Computed values

Calculations on CoHf3Si3 (space group C2/m) with r²SCAN (remark: metallic, and in good metals electrons carry most of the heat) yield a ratio of bulk modulus to shear modulus of 1.59, a P-wave velocity VP of 5.53 km/s, a sound velocity vT (shear mode) of 3.24 km/s, an average sound velocity of 3.59 km/s, a TD of 425 K and a minimum phonon thermal conductivity of 1.1 W m-1 K-1. Calculations on SnVTiC (space group P-3m1) with r²SCAN yield a principal component of the electric field gradient at the titanium site of 2.38 ×10²¹ V/m², an EFG asymmetry parameter η at the Ti site of 0.00, an abs(CQ) for Ti of 14.2 MHz, a Ti NQR frequency ν_NQR (highest line) of 3.04 MHz, a principal component of the electric field gradient at the vanadium site of 1.48 ×10²¹ V/m² and an EFG asymmetry parameter η at the V site of 0.00. Calculations on electrons in the conduction band of Al2Ca3Ge2 (space group Immm) with r2SCAN+SOC (remark: The undoped crystal's own electrons and holes change the coefficient by 10 μV/K or more up to 10²¹ per cm³ at 300 K, up to 10²¹ at 600 K and up to 10²¹ at 900 K, and the second set's often at heavier doping and lower temperature too. Those values, of which some even have their sign reversed, hang on the overlap, and on giving electrons and holes the same relaxation time. r2SCAN can close a real gap. HSE06 gives these bands no gap) yield a S (600 K, doping 1e+18 cm⁻³) of -2 uV/K, a S (600 K, doping 1e+19 cm⁻³) of -2 uV/K and a S (600 K, doping 1e+20 cm⁻³) of -1 uV/K. With r2SCAN+SOC, we obtain for electrons in the conduction band of Al2CaSi2 (space group P-3m1) (remark: The undoped crystal's own electrons and holes change the coefficient by 10 μV/K or more up to 10²⁰ per cm³ at 300 K, up to 10²⁰ at 600 K and up to 10²¹ at 900 K, and the second set's often at heavier doping and lower temperature too. Those values hang on the overlap, and on giving electrons and holes the same relaxation time. r2SCAN can close a real gap. HSE06 gives these bands no gap) a (S²σ/τ)_max at T = 300 K of 7.9 ×10¹⁰ W/(m K² s), a (S²σ/τ)_max at T = 600 K of 28 ×10¹⁰ W/(m K² s) and a (S²σ/τ)_max at T = 900 K of 51 ×10¹⁰ W/(m K² s). Calculations on SnBa2N2 (space group Cmce) with r²SCAN yield a principal component of the electric field gradient at the tin site of 24.6 ×10²¹ V/m² and an EFG asymmetry parameter η at the Sn site of 0.23. Calculations on a substitutional carbon impurity at the oxygen site neighboring a substitutional strontium impurity at the hafnium site (C_O–Sr_Hf) in monoclinic hafnia (space group P21/c) with PBE0 (remark: the host may rearrange around C_O–Sr_Hf(+1)) yield a (+/2+) double donor level above the valence band of 3.62 eV and a (-/+) transition level above the valence band of 3.70 eV. With r2SCAN+DMFT at 300 K with a fixed double counting, we obtain for NbLi5P3 (space group Imm2) (double counting: fixed, bands: r2scan, kelvin: 300) a proportion of states on the magnetic ions at the poorer edge of the DMFT band gap, defined as 0 if the gap is absent or set by a broad band of 0.00 %. With HSE06+D3, we obtain for GeF4 (germanium(IV) fluoride) (space group I-43m) (1 GPa) a lowest zone-centre optic mode frequency (negative when imaginary) of 145.6 cm⁻¹.